| formula | space group | theory | result |
|---|---|---|---|
| Rb4TlBr5 | I4 | MACE-MPA-0 (machine-learned potential) | volume of the conventional unit cell (20 atoms) 842.1 Å³ |
| CaAl₂Te₄ | No. 66 | r²SCAN | unit cell volume (Z = 4) 902.0 Å³ |
| Y₂Pd₆In | No. 164 | SevenNet-0 (machine-learned potential) | cell volume V (9 atoms) 174.3 Å³ |
| Nb2RhSi2 | P4/mbm | r²SCAN+D3(BJ)-ATM | cell volume 147.8 Å³; number of atoms in the cell 10 |
| LaAu | No. 63 | r²SCAN+rVV10 | unit cell volume 217.8 Å³; number of atoms in the cell 8 |
| Sr₂HgMoO₆ | No. 87 | SevenNet-0 (machine-learned potential) | unit-cell volume 290.8 Å³; number of formula units Z 2 |
| PbB4O7 | Pmn21 | optB86b-vdW | unit cell volume 207.1 Å³; number of formula units Z 2; volume per atom 8.630 Å³ |
| Li₂PbTa₂O₇ | No. 139 | MACE-MPA-0 (machine-learned potential) | unit cell volume (Z = 2) 298.9 Å³ |
| La₆IrPd₂ | No. 14 | r²SCAN | unit cell volume 570.6 Å³; number of formula units Z 2 |
| CdZnTe2 | P-4m2 | GGA-PBEsol | volume of the unit cell 247.4 Å³; number of formula units Z 2 |
| LiTi₂O₂ | No. 166 | r²SCAN | cell volume V (hexagonal axes, 15 atoms) 161.2 Å³ |
| KAg2PS4 | I-42m | r²SCAN+D3 | conventional cell volume 352.3 Å³; number of formula units Z 2 |
| ordered CdSe₀.₅Te₀.₅ | No. 122 | LDA | volume of the unit cell (16 atoms) 480.6 Å³ |
| Zn₂ZrTiO₆ | No. 146 | N12 | unit cell volume (hexagonal axes) 323.2 Å³; number of atoms in the cell 30; volume per atom 10.77 Å³ |
| Pb₅STe₄ | No. 166 | GGA-PBEsol | conventional cell volume (hexagonal axes) 951.2 Å³; number of formula units Z 3 |
| ZrTiSe2S2 | P2/m | HSE06+D3 | unit cell volume 136.7 Å³; number of formula units Z 1; volume per atom 22.79 Å³ |
| UPd₂Si₂ | No. 139 | r²SCAN | unit cell volume 172.0 Å³; number of atoms in the cell 10 |
| BaGa₂GeS₆ | No. 1 | HSE06+D3 | unit cell volume (10 atoms) 222.9 Å³; volume per atom 22.29 Å³ |
| Zr2HfC3 | I4/mmm | PET-OMAD-S (machine-learned potential) | unit cell volume (Z = 2) 150.8 Å³ |
| PbSnSSe | No. 160 | PET-OMAD-S (machine-learned potential) | unit-cell volume (hexagonal axes) 311.8 Å³; number of atoms in the cell 12; volume per atom 25.98 Å³ |
| CoRu₂Al₃ | No. 164 | WC | cell volume 76.49 Å³; number of atoms in the cell 6 |
| Mg₂CdSe₃ | No. 9 | r²SCAN | cell volume 648.7 Å³; number of atoms in the cell 24 |
| AlBSb₂ | No. 160 | r²SCAN | unit-cell volume (hexagonal axes) 569.5 Å³; number of formula units Z 6 |
| Hg₄S₂SeTe | No. 38 | r²SCAN | unit cell volume 466.8 Å³; number of atoms in the cell 16 |